DFT results

Task: estimate the HSE06 result for hexagonal InGaO3 (+1.6% biaxial strain parallel to (11-20), zero out-of-plane strain).
Answer: computed smallest direct gap 3.183 eV
Experimentally, unstrained InGaO3 (β-Ga2O3 type, C2/m) has a band gap of 3.3 eV (approximate).

Task: estimate the r²SCAN result for BaRuTeO6 (P312).
Answer: site-averaged Ru spin moment (incl. induced contributions) 2 μ_B

Task: estimate the rVV10 result for WOCl4 (I4) (+1% biaxial strain in the (001) plane).
Answer: lowest zone-centre optic mode frequency (negative when imaginary) 77.75 cm^-1

Q: What does r²SCAN give for the barium hafnium oxide BaHf15O31 (P1)?
A: The d_NN(Hf–O) is 1.95 Å and the d_NN(Ba–O) is 2.38 Å.

Task: estimate the r²SCAN result for Mg2Y2LuIn intermetallic (P-3m1) (+1.5% (0001) biaxial strain).
Answer: N(E) within ~0.2 eV of E_F 0.730 states/eV per atom, total energy per atom referenced to zero strain 5.148 meV per atom and half-trace of the in-plane stress tensor (compression negative) 1.999 GPa

Q: What does r²SCAN give for SrIrF6 (R-3)?
A: The Curie temperature (Tc) is 0.73 K, the magnetic transition temperature (MFA) is 0.98 K, the Curie–Weiss temperature is 0.98 K, the magnon energy bandwidth is 1.0 meV, the D_sw is 2.4 meV Å² and the A_exch is 0.01 pJ/m.

Q: What does r2SCAN+rVV10 give for the rubidium thallium protactinium selenide Rb2TlPa3Se8 (Cm)?
A: The ⟨q_Bader⟩(Rb) is 0.82 e, the ⟨q_Bader⟩(Tl) is 0.53 e, the ⟨q_Bader⟩(Pa) is 2.13 e and the ⟨q_Bader⟩(Se) is -1.07 e.

Q: What does r2SCAN+rVV10 give for the gallium tin telluride Ga2SnTe (I-42d) (remark: without LO-TO splitting)?
A: The highest optical phonon frequency at Γ is 246 cm^-1.

Task: estimate the r2SCAN+rVV10 result for Ba4As2Se (Fd-3m).
Answer: conduction-band effective mass 0.45 m_e

Q: What does r2SCAN+rVV10 give for the barium zinc bismuth phosphide Ba2ZnBiP (P21/m) (for T = 300 K)?
A: The median velocity of phonons carrying heat along the worst-conducting direction is 1.0 km s⁻¹ and the τ_median of heat carriers along the axis of smallest κ is 17 ps.

Task: estimate the r2SCAN+rVV10 result for I41/amd YSi2(101) on P63mc GaN(11-20) (remark: this method failed a lab check: work of separation).
Answer: work of interfacial separation 2.07 J/m²

Q: What does r2SCAN + SOC give for NiRh2 (Immm)?
A: The MAE density is 1.85 MJ/m³, the E_MAE is 0.15 meV per magnetic atom, the magnetocrystalline anisotropy field μ₀H_A is 9.1 T, the dimensionless magnetic hardness (κ) is 2.99, the theoretical (BH)_max is 52 kJ/m³ and the μ₀M_spin is 0.51 T.